a-Ta0.61Sr0.39O1.915 / r2SCAN+rVV10 (remark: a learned potential made the glass) / average O Born effective charge Z* -2.20 e / average Sr Born effective charge Z* 2.65 e / average Ta Born effective charge Z* 5.21 e
a-Ti0.48Ta0.25Nb0.07Te0.2O2.16 / r2SCAN+rVV10 (remark: a learned potential made the glass) / average Nb Born effective charge Z* 6.34 e / average O Born effective charge Z* -2.53 e / average Ta Born effective charge Z* 6.50 e / average Te Born effective charge Z* 4.49 e / average Ti Born effective charge Z* 5.25 e
amorphous Al59Si22La19 oxide / r2SCAN+rVV10 (remark: a learned potential made the glass) / average Al Born effective charge Z* 2.70 e / average La Born effective charge Z* 3.92 e / average O Born effective charge Z* -1.88 e / average Si Born effective charge Z* 3.13 e
a-Si0.5B0.25Na0.25O1.5 / r2SCAN+rVV10 (remark: a learned potential made the glass; the cells have voids) / average B Born effective charge Z* 2.12 e / average Na Born effective charge Z* 1.08 e / average O Born effective charge Z* -1.56 e / average Si Born effective charge Z* 3.08 e
a-Al0.49La0.34Ba0.17O1.415 / r2SCAN+rVV10 (remark: a learned potential made the glass) / average Al Born effective charge Z* 2.58 e / average Ba Born effective charge Z* 2.68 e / average La Born effective charge Z* 3.90 e / average O Born effective charge Z* -2.15 e
a-Ge47Se28Te25 / r2SCAN+rVV10 (remark: a learned potential made the glass) / average Ge Born effective charge Z* 2.19 e / average Se Born effective charge Z* -2.11 e / average Te Born effective charge Z* -1.76 e
a-As31Ge22Te47 / r2SCAN+rVV10 (remark: a learned potential made the glass) / average As Born effective charge Z* 0.23 e / average Ge Born effective charge Z* 2.00 e / average Te Born effective charge Z* -1.15 e
a-Hf0.57Zr0.23Ta0.15Si0.05O2.075 / r2SCAN+rVV10 (remark: a learned potential made the glass) / average Hf Born effective charge Z* 5.10 e / average O Born effective charge Z* -2.49 e / average Si Born effective charge Z* 3.59 e / average Ta Born effective charge Z* 5.99 e / average Zr Born effective charge Z* 5.17 e
a-Si0.76B0.24O1.88 / r2SCAN+rVV10 (remark: a learned potential made the glass) / average B Born effective charge Z* 2.24 e / average O Born effective charge Z* -1.60 e / average Si Born effective charge Z* 3.23 e
amorphous Al75La18Hf7 oxide / r2SCAN+rVV10 (remark: a learned potential made the glass) / average Al Born effective charge Z* 2.76 e / average Hf Born effective charge Z* 4.48 e / average La Born effective charge Z* 3.97 e / average O Born effective charge Z* -2.03 e
a-Sn0.8In0.12W0.08O2.02 / r2SCAN+rVV10 (remark: a learned potential made the glass) / average In Born effective charge Z* 3.52 e / average O Born effective charge Z* -2.08 e / average Sn Born effective charge Z* 4.17 e / average W Born effective charge Z* 5.70 e
a-Y0.36Zr0.35La0.29O1.675 / r2SCAN+rVV10 (remark: a learned potential made the glass) / average La Born effective charge Z* 4.15 e / average O Born effective charge Z* -2.55 e / average Y Born effective charge Z* 3.78 e / average Zr Born effective charge Z* 4.84 e